Simulation summary

| compound | space group | case | functional | remark | result |
|---|---|---|---|---|---|
| orthorhombic BaMgTe₂O₇ | Ama2, no. 40 | C-on-O substitution, Wyckoff position 4b at (0.25, 0.49, 0.96), most favourable chemical potential limit for the defect | r²SCAN with HSE06 band edges | further charges may be stable | formation energy in the 0 charge state with the Fermi level at the valence band maximum 6.37 eV |
| CaB4S7 | Pmn21 | S vacancy, site 4b at 0.12 0.33 0.47, in the growth that favours it most | r²SCAN with HSE06 band edges | further charges may be stable | formation energy in the +2 charge state with the Fermi level at the valence band maximum -1.34 eV; formation energy in the +1 charge state with the Fermi level at the valence band maximum 0.90 eV; formation energy in the 0 charge state with the Fermi level at the valence band maximum 2.90 eV; formation energy in the -1 charge state with the Fermi level at the valence band maximum 5.16 eV; formation energy in the -2 charge state with the Fermi level at the valence band maximum 7.79 eV |
| tetragonal BeZnGe₂As₄ | I4̄, no. 82 | Al-on-Ge substitution, Wyckoff position 2b at (0, 0, 0.5), most favourable chemical potential limit for the defect | r²SCAN with HSE06 band edges | - | formation energy in the 0 charge state with the Fermi level at the valence band maximum 0.42 eV; formation energy in the -1 charge state with the Fermi level at the valence band maximum 0.44 eV |
| tetragonal AgIn₅Se₈ | P4̄2m, no. 111 | Sr-on-Ag substitution, in the growth limit that most favours this defect | r²SCAN+rVV10 with HSE06 band edges | - | formation energy in the +1 charge state with the Fermi level at the valence band maximum 0.48 eV; formation energy in the 0 charge state with the Fermi level at the valence band maximum 1.65 eV |
| palmierite (potassium lead sulfate) | - | F-on-O substitution, 6c site at fractional coordinates (0, 0, 0.33), growth optimized for forming this defect | r²SCAN with HSE06 band edges | - | formation energy in the +1 charge state with the Fermi level at the valence band maximum -1.85 eV; formation energy in the 0 charge state with the Fermi level at the valence band maximum 2.01 eV; formation energy in the -1 charge state with the Fermi level at the valence band maximum 4.30 eV |
| tetragonal Al₂AsP | P4̄m2, no. 115 | antisite As on the P sublattice, in the growth limit that most favours this defect | r²SCAN with HSE06 band edges | - | formation energy in the 0 charge state with the Fermi level at the valence band maximum 0.01 eV |
| Na2HgO2 | I4/mmm | Dy on Hg's site, in the growth that favours it most | r²SCAN with HSE06 band edges | further charges may be stable | formation energy in the +1 charge state with the Fermi level at the valence band maximum 1.38 eV |
| HgTe | P3221 | In on Hg's site, in the growth that favours it most | r²SCAN+rVV10 with HSE06 band edges | further charges may be stable | formation energy in the +1 charge state with the Fermi level at the valence band maximum -0.07 eV; formation energy in the -1 charge state with the Fermi level at the valence band maximum 1.78 eV |
| triclinic Ba₂YAlSe₅ | P1̄, no. 2 | K-on-Ba substitution, 2i site, fractional coordinates 0.13, 0.48, 0.29, growth regime where this defect forms most readily | r²SCAN+rVV10 with HSE06 band edges | further charges may be stable | formation energy in the 0 charge state with the Fermi level at the valence band maximum 0.96 eV; formation energy in the -1 charge state with the Fermi level at the valence band maximum 1.38 eV |
| monoclinic MgZn₂(AsO₄)₂ | P2₁/c, no. 14 | As vacancy, in the growth limit that most favours this defect | r²SCAN with HSE06 band edges | - | formation energy in the +3 charge state with the Fermi level at the valence band maximum 2.54 eV; formation energy in the +2 charge state with the Fermi level at the valence band maximum 2.58 eV; formation energy in the +1 charge state with the Fermi level at the valence band maximum 4.54 eV; formation energy in the 0 charge state with the Fermi level at the valence band maximum 6.52 eV; formation energy in the -1 charge state with the Fermi level at the valence band maximum 9.11 eV; formation energy in the -2 charge state with the Fermi level at the valence band maximum 11.90 eV |
| trigonal InGeTe₃ | P3̄1m, no. 162 | Br-on-Te substitution, in the growth limit that most favours this defect | r²SCAN+rVV10 with HSE06 band edges | further charges may be stable | formation energy in the +1 charge state with the Fermi level at the valence band maximum -0.17 eV; formation energy in the -1 charge state with the Fermi level at the valence band maximum 1.71 eV |
| monoclinic Mg₂TeSe | Cm, no. 8 | Te interstitial, in the growth limit that most favours this defect | r²SCAN+rVV10 with HSE06 band edges | - | formation energy in the +3 charge state with the Fermi level at the valence band maximum 1.26 eV; formation energy in the +2 charge state with the Fermi level at the valence band maximum 0.49 eV; formation energy in the +1 charge state with the Fermi level at the valence band maximum 1.40 eV; formation energy in the 0 charge state with the Fermi level at the valence band maximum 2.07 eV |
| diamond-cubic Ge | Fd-3m | Li on Ge's site, in the growth that favours it most | r²SCAN with HSE06 band edges | further charges may be stable | formation energy in the -2 charge state with the Fermi level at the valence band maximum 3.44 eV; formation energy in the -3 charge state with the Fermi level at the valence band maximum 3.84 eV |
| cubic gallium arsenide | - | In-on-Ga substitution, in the growth limit that most favours this defect | r²SCAN with HSE06 band edges | - | formation energy in the 0 charge state with the Fermi level at the valence band maximum 0.19 eV |
| trigonal Pb₂(BO₃)Br | P321, no. 150 | Bi-on-Pb substitution, in the growth limit that most favours this defect | r²SCAN with HSE06 band edges | further charges may be stable | formation energy in the +1 charge state with the Fermi level at the valence band maximum -1.63 eV; formation energy in the 0 charge state with the Fermi level at the valence band maximum 1.57 eV; formation energy in the -1 charge state with the Fermi level at the valence band maximum 4.72 eV |
| Zn2OS | I-42d | F on S's site, in the growth that favours it most | r²SCAN with HSE06 band edges | - | formation energy in the +1 charge state with the Fermi level at the valence band maximum -1.55 eV; formation energy in the 0 charge state with the Fermi level at the valence band maximum 0.98 eV; formation energy in the -1 charge state with the Fermi level at the valence band maximum 4.10 eV |